{"formula": "CrSiTe3", "sg": "R-3", "xc": "r2SCAN+rVV10", "unit cell volume (hexagonal axes) [Å³]": 837.0, "number of atoms in the cell": 30}
{"formula": "HfNF", "sg": "I4/mmm", "xc": "r2SCAN meta-GGA", "cell volume V (24 atoms) [Å³]": 364.6}
{"formula": "Pd5Ag", "sg": "C2/m", "xc": "EAM (force field)", "volume of the conventional unit cell (12 atoms) [Å³]": 180.1}
{"formula": "K2Na2BaSb2", "sg": "P-6m2", "xc": "r2SCAN+rVV10", "unit-cell volume [Å³]": 493.8, "number of atoms in the cell": 14, "volume per atom [Å³]": 35.27}
{"formula": "TiIrCu", "sg": "Cmcm", "xc": "r2SCAN meta-GGA", "unit-cell volume [Å³]": 173.5, "number of atoms in the cell": 12, "volume per atom [Å³]": 14.46}
{"formula": "BaSrSc2Se6", "sg": "Cm", "xc": "GGA-PBEsol", "cell volume V [Å³]": 560.4, "number of formula units Z": 2}
{"formula": "Ti4SiGe3Te4", "sg": "I-42m", "xc": "GGA-PBEsol", "unit cell volume [Å³]": 451.0, "number of atoms in the cell": 24}
{"formula": "LuMnPb2", "sg": "Pbam", "xc": "r2SCAN meta-GGA", "cell volume V [Å³]": 1151, "number of atoms in the cell": 48}
{"formula": "ScRhNiCd", "sg": "F-43m", "xc": "r2SCAN meta-GGA", "unit cell volume (16 atoms) [Å³]": 250.5}
{"formula": "half-Heusler MgCuSb", "xc": "GGA-PBEsol", "cell volume V [Å³]": 234.3, "number of atoms in the cell": 12}
{"formula": "Al2S2Se", "sg": "C2/m", "xc": "rev-vdW-DF2", "unit cell volume [Å³]": 423.2, "number of formula units Z": 4, "volume per atom [Å³]": 21.16}
{"formula": "AlCdInO4", "sg": "R3m", "xc": "r2SCAN meta-GGA", "volume of the unit cell (hexagonal axes, 21 atoms) [Å³]": 256.7}
{"formula": "PdSe", "sg": "P42/mmc", "xc": "r2SCAN+rVV10", "unit cell volume [Å³]": 86.08, "number of atoms in the cell": 4}
{"formula": "SnPb3STe3", "sg": "Pmm2", "xc": "B3LYP", "unit cell volume (Z = 1) [Å³]": 282.2, "volume per atom [Å³]": 35.27}
{"formula": "WSi", "sg": "P-6m2", "xc": "GGA-PBEsol", "cell volume V (Z = 1) [Å³]": 29.37}
{"formula": "CaLaPdGa", "sg": "F-43m", "xc": "DFT-LDA", "unit-cell volume [Å³]": 362.6, "number of formula units Z": 4}
{"formula": "K2NaDyF6", "sg": "I4/m", "xc": "r2SCAN meta-GGA", "unit cell volume (20 atoms) [Å³]": 325.4}
{"formula": "CaPb2Te3", "sg": "Immm", "xc": "r2SCAN+rVV10", "volume of the unit cell (12 atoms) [Å³]": 403.4}
{"formula": "KBr (potassium bromide)", "sg": "R3m", "xc": "PET-OMAD-S+D3(BJ) (machine-learned potential)", "volume of the conventional unit cell (hexagonal axes, Z = 6) [Å³]": 396.2}
{"formula": "Ce3SnO8", "sg": "Pm-3m", "xc": "r2SCAN+rVV10", "unit-cell volume [Å³]": 153.1, "number of formula units Z": 1}
{"formula": "InScCu2", "sg": "Immm", "xc": "HSE12s", "unit cell volume [Å³]": 132.4, "number of atoms in the cell": 8}
{"formula": "NaBaCoF6", "sg": "P21/c", "xc": "r2SCAN+U", "unit cell volume (36 atoms) [Å³]": 533.9}
{"formula": "Ir3Rh", "sg": "I4/mmm", "xc": "GGA-PBEsol", "unit cell volume [Å³]": 111.4, "number of atoms in the cell": 8}
{"formula": "Ni6Ru2Al7Si2", "sg": "P-31m", "xc": "r2SCAN meta-GGA", "volume of the unit cell (Z = 1) [Å³]": 209.8}